First-principles data

Calculations on the XPS Al 2p3/2 signal of θ-copper dialuminide (space group I4/mcm) with HSE yield a XPS binding energy referenced to E_F of 72.79 eV.
Calculations on tetragonal Sr3Cu2Sc2O5S2 (space group I4/mmm) with rVV10 yield a formation enthalpy of -2.57 eV per atom.
Calculations on K4SrU3O12 (space group Im-3m) with r2SCAN + SOC yield a Seebeck coefficient S (undoped, DOS scattering, 900 K) of 993 uV/K.
With r²SCAN, we obtain for amorphous AlTiOx (Al:Ti = 50:50) (remark: a learned potential made the glass) a static dielectric constant ε_0 of 18.123.
Calculations on orthorhombic Cu2CoTeO6 (space group I212121) with r2SCAN+DMFT at 600 K yield a spectral weight on magnetic ions normalised to the total at the poorer edge of the DMFT energy gap, assigned 0 if there is no gap or a broad band sets it of 0.00 %.
With r²SCAN, we obtain for monoclinic cadmium diphosphide (space group P21/c) an electron mass 2° off the c-axis of 0.15 m_e and a conduction-band effective mass normal to that direction of 0.48 m_e.
Calculations on Ti2CrPt9 (space group P4/mmm) with r²SCAN yield a magnetization M of 0.29 μB/atom.
With r2SCAN+rVV10, we obtain for UNI (space group P4/nmm) a density of states at the Fermi level of 0.48 per eV per atom.
With r²SCAN, we obtain for tetragonal La2Ir4As3P (space group P-4m2) a volume-normalised absorption cross-section of a small spherical particle in water over 400–700 nm of 13 μm²/μm³ and a volume-normalised absorption cross-section of a small spherical particle in water over 700–1350 nm of 6.3 μm²/μm³.
With r²SCAN, we obtain for monoclinic Sr2Zn2Ga3 (space group C2/m) a Drude plasma frequency of 3.92 eV, a v_F,rms of 5.39 ×10⁵ m/s, a ρ_0 × λ of 19.5 ×10⁻¹⁶ Ω m², a minimum unscreened plasma frequency of 2.30 eV, an ω_p,max of 5.12 eV and a ρ × λ (best axis) of 13.0 ×10⁻¹⁶ Ω m².
With DFT-LDA, we obtain for AuZn (space group I41/amd) an average DOS within approximately ±0.2 eV of the Fermi level of 0.166 states/eV per atom and a mean magnitude of the group velocity on the Fermi surface of 12.77 10⁵ m/s.
With r2SCAN+rVV10, we obtain for trigonal CdSnTe2 (space group P3m1) a bulk modulus B of 38 GPa.
With r²SCAN, we obtain for Ba3PtAu (space group Cmmm) a luminous transmittance of a 10 nm thick film of 62 %, a hyperbolic spectral bandwidth Δ(ħω) of 0.00 eV and a mean imaginary part of the interband dielectric function from 800 to 2500 nm of 26.
With r2SCAN+rVV10, we obtain for monoclinic YAgSnTe3 (space group P21/m) a DOS effective mass m_d* of the conduction band of 0.85 m_e, a conduction band effective density of states N_c at room temperature of 2e+19 cm⁻³, an energy separation to the next conduction band of 0.00 eV, a hole effective mass m_h* of 0.51 m_e, an effective hole mass for density of states calculations of 2.1 m_e and an effective density of states for holes at room temperature of 7.5e+19 cm⁻³.
Calculations on cubic Sr6CBi2 (space group Fm-3m) with HSE yield a calculated direct band gap of 0.68 eV.
With r2SCAN+rVV10, we obtain for Rb2NpSnTe4 (space group P2/m) an absolute value of the spin moment μ_S at the Np site (SOC included) of 3.19 Bohr magnetons.